At the WC level, ZrRuFeSn (No. 216) (same cell size and shape as ZrRuFeGe) shows a density of states within about 0.2 eV of the Fermi energy of 0.138 states/eV per atom and a largest local magnetic moment (spin contribution) of 0.000 μB.
According to DFT (PBEsol), SrAgI5Br (No. 1) has a vL (polycrystal) of 1.808 km/s, a vt (polycrystal) of 0.957 km/s and a Debye temperature from elastic wave velocities of 92.76 K.